| Formula | Space group | Case | Method | Result |
|---|---|---|---|---|
| La5Au2N2 | Ima2 | - | r2SCAN+rVV10 | total DOS at the Fermi energy calculated with SOC 0.66 per eV per atom |
| Mn2Ge | P63/mmc | under biaxial strain of +1% in the (0001) plane | r2SCAN meta-GGA | lattice constant a 4.288 angstrom; c-axis length 5.275 angstrom; density 7.215 g/cm³; avg. NN distance rNN 2.530 angstrom; shortest Ge–neighbor distance in the first coordination shell 2.476 angstrom; distance from germanium to the furthest atom in its first coordination sphere 2.805 angstrom |
| Rb3VBr7 | Cm | - | r2SCAN+U+rVV10 | distance between the nearest vanadium and bromine atoms 2.45 angstrom; distance between the nearest rubidium and bromine atoms 3.36 angstrom |
| Ba3Al2P4 | C2/c | - | HSE06+SOC | Seebeck coefficient along the maximum-conductivity direction at zero doping and T = 900 K 491 μV K⁻¹; intrinsic S at T = 900 K along the principal axis with the second-largest σ -621 μV K⁻¹; intrinsic Seebeck coefficient along the least conductive principal axis at 900 K -422 μV K⁻¹ |
| In6MoO12 | R-3 | - | r2SCAN meta-GGA | G-modulus 67.6 GPa; Young's modulus E 179 GPa; Poisson's ratio σ 0.33; density 6.94 g/cm³; B 172 GPa; universal elastic anisotropy index 0.39 |
| Pb3(BO3)2 | P-1 | - | r2SCAN with independent particles and HSE06's gap | Abbe number (νd) 17.2; polarization anisotropy of the absorption onset 0.46 eV; ion-clamped dielectric constant within the independent-particle approximation (IPA) 4.23; photovoltaic efficiency limit for an absorber thickness of 500 nm 1.7 %; absorption coefficient at 589 nm 0.00 per μm |
| PtTiO4 | I41md | at 600 K | r2SCAN meta-GGA | cubic-to-harmonic force ratio in percent at classical thermal displacements 19; percent 4-phonon contribution to τ⁻¹ of heat-carrying phonons 11; wave-like tunneling share of κL in percent 12 |
| Ti6InC | R-3 | - | r2SCAN meta-GGA | bulk modulus 125 GPa |